First-principles data

Formula & Symmetry & System & Theory & Remark & Result & measured \\
\hline
cubic NiAl(110) grown on monoclinic BaBiO$_3$(10$\bar{1}$) & - & - & r2SCAN+rVV10 & - & shortest distance across 1.84 Å; interface dipole 0.69 eV & - \\
cuprite (dicopper oxide) & - & - & vdW-DF3-opt1 & - & calculated band gap 0.61 eV & band gap = 2.2 eV (0 K) \\
ZnInAlO$_4$ & No. 63 & inner-shell 3d electrons of In atoms, reference: indium, in space group 139 & r2SCAN & - & binding energy from the valence band top 443.10 eV; binding energy shift -0.80 eV; initial state part of the shift -2.69 eV; screening part of the shift 1.89 eV & - \\
Au4Al & Cmmm & - & r2SCAN & - & elastic constant (C11) 161 GPa; elastic constant (C12) 121 GPa; elastic constant (C13) 96.7 GPa; elastic constant (C22) 174 GPa; elastic constant (C23) 117 GPa; elastic constant (C33) 159 GPa & - \\
K$_3$La$_3$PuO$_8$ & No. 166 & - & r2SCAN & - & volume 19.4 Å³ per atom & - \\
Y$_2$Ir$_3$Pd$_2$B$_4$ & No. 69 & - & r2SCAN & - & interband ε2 (3 eV) 8.6; interband ε2 (5 eV) 8.9 & - \\
LiHgOCl & No. 51 & - & r2SCAN+rVV10 & - & energy above hull 23 meV/atom; cohesive energy 2.90 eV/atom; density 6.02 g/cm³; formation energy with spin-orbit coupling -1.271 eV/atom & - \\
Fe2Ni9Au & P4/mmm & - & r2SCAN & - & elastic constant (C11) 283 GPa; elastic constant (C12) 171 GPa; elastic constant (C13) 165 GPa; elastic constant (C33) 283 GPa; elastic constant (C44) 123 GPa; elastic constant (C66) 139 GPa & - \\
Cr$_2$Rh$_8$Zn & No. 12 & - & r2SCAN & - & states at the Fermi level per eV per atom of its element (Cr 3d) 0.87; states at the Fermi level per eV per atom of its element (Rh 4d) 0.96; states at the Fermi level per eV per atom of its element (Zn 3d) 0.026 & - \\
LaPd$_6$Si$_6$ & No. 72 & - & r2SCAN & - & plasma frequency 2.84 eV; rms Fermi velocity 4.36 ×10⁵ m/s; resistivity times mean free path 28.8 ×10⁻¹⁶ Ω m²; lowest plasma frequency 2.33 eV; highest plasma frequency 3.15 eV; resistivity times mean free path along best axis 24.3 ×10⁻¹⁶ Ω m² & - \\
TiPdP & No. 189 & - & HSE06 & - & volume 14.2 Å³ per atom & - \\
Co$_3$FeO$_8$ & No. 9 & - & r2SCAN+U & - & elastic constant (C11) 285 GPa; elastic constant (C12) 106 GPa; elastic constant (C13) 78.0 GPa; elastic constant (C22) 282 GPa; elastic constant (C23) 73.6 GPa; elastic constant (C33) 167 GPa & - \\
MnFe$_2$Si$_3$ & No. 65 & - & r2SCAN & the magnetic order is undecided & largest atomic moment 0.60 μB; magnetisation 0.09 T; size of the spin polarisation at Fermi level 58 %; lead of parallel spins over the best other order 2 meV per magnetic atom & - \\
VZnAl$_2$ & No. 119 & - & r2SCAN & - & net magnetic moment 0.25 μB per atom & - \\
BaCu$_2$SnSeS$_3$ & No. 1 & - & r2SCAN+rVV10 & - & elastic constant (C24) 4.2 GPa; elastic constant (C25) 0.3 GPa; elastic constant (C26) 3.5 GPa; elastic constant (C34) 12.1 GPa; elastic constant (C35) -0.9 GPa; elastic constant (C36) -0.6 GPa & - \\
cubic gallium(III) nitride & - & - & a model fitted to full electron-phonon transport (PBEsol, on bands fitted to HSE06's) & - & best power factor with electrons, as a mean over directions, by a model fitted to full matrix elements 25 μW/(cm K²) & - \\
InGaAs$_2$(001) with a Sr overlayer & - & - & r2SCAN & - & interface energy -3.13 J/m² & - \\
NaCa$_2$RhO$_4$ & No. 65 & - & r2SCAN & - & mean Bader charge (Na) 0.86 e; mean Bader charge (Ca) 1.53 e; mean Bader charge (Rh) 1.21 e; mean Bader charge (O) -1.28 e & - \\
BaNi$_6$P$_2$ & No. 123 & - & r2SCAN & - & hydrostatic bulk modulus 91.1 GPa & - \\
TlSrF$_5$ & No. 15 & - & r2SCAN & - & vibrational free energy (50 K) 42 meV/atom; vibrational free energy (100 K) 39 meV/atom; vibrational free energy (200 K) 25 meV/atom; vibrational free energy (298 K) 1 meV/atom; vibrational free energy (600 K) -114 meV/atom; vibrational free energy (1000 K) -325 meV/atom & - \\
LaPdSi$_3$ & No. 107 & - & r2SCAN & - & plasma frequency 4.70 eV; rms Fermi velocity 7.81 ×10⁵ m/s; resistivity times mean free path 18.7 ×10⁻¹⁶ Ω m²; lowest plasma frequency 2.53 eV; highest plasma frequency 5.47 eV; resistivity times mean free path along best axis 14.4 ×10⁻¹⁶ Ω m² & - \\
BaNi2Ir & R3m & - & r2SCAN & - & volume 21.1 Å³ per atom & - \\
Li$_2$Cu$_2$O$_3$ & No. 2 & - & r2SCAN+U & the magnetic order is undecided & largest atomic moment 0.66 μB; magnetisation 0.00 T; lead of parallel spins over the best other order -25 meV per magnetic atom & - \\
Mg$_2$CdHgSe$_4$ & No. 156 & (11$\bar{2}$0)-oriented surface, t$_{film}$ = 6.4 Å & HSEsol & - & calculated band gap 2.62 eV & - \\